Simulation summary

According to DFT-r2SCAN, Cr3Ni6Rh2 (space group P-1) has a resistivity times mean free path along worst axis of 20.8 ×10⁻¹⁶ Ω m².

According to DFT-r2SCAN, Pt3Au5 (space group Cmmm) has a resistivity times mean free path along worst axis of 11.3 ×10⁻¹⁶ Ω m².

At the DFT-r2SCAN level, Fe2Ni5Pd5 (space group C2/m) shows a resistivity times mean free path along worst axis of 13.1 ×10⁻¹⁶ Ω m² and a spin polarisation of current of 73 %.

At the DFT-r2SCAN level, CrNi2Rh (space group Pmm2) shows a resistivity times mean free path along worst axis of 15.8 ×10⁻¹⁶ Ω m².

According to DFT-r2SCAN, Hf3Cu2Zn7 (space group R-3m) has a resistivity times mean free path along worst axis of 15.6 ×10⁻¹⁶ Ω m² and a spin polarisation of current of -6 %.

At the DFT-r2SCAN level, Ti8SnBi2 (space group C2/m) shows a resistivity times mean free path along worst axis of 126 ×10⁻¹⁶ Ω m².

At the DFT-r2SCAN level, Mg2Ni (space group I4/mmm) shows a resistivity times mean free path along worst axis of 12.6 ×10⁻¹⁶ Ω m² and a spin polarisation of current of 52 %.

At the DFT-r2SCAN level, Sr2NiBiN (space group P4/mmm) shows a resistivity times mean free path along worst axis of 238 ×10⁻¹⁶ Ω m².

According to DFT-r2SCAN, Ni5Cu (space group Cmmm) has a resistivity times mean free path along worst axis of 7.66 ×10⁻¹⁶ Ω m² and a spin polarisation of current of 59 %.

At the DFT-r2SCAN level, Ta4Rh5In (space group P4/mmm) shows a resistivity times mean free path along worst axis of 11.4 ×10⁻¹⁶ Ω m².

According to DFT-r2SCAN, Fe3CoAl4 (space group P4/mmm) has a resistivity times mean free path along worst axis of 37.1 ×10⁻¹⁶ Ω m².

According to DFT-r2SCAN, CrNi5Rh6 (space group Cmmm) has a resistivity times mean free path along worst axis of 7.71 ×10⁻¹⁶ Ω m² and a spin polarisation of current of -13 %.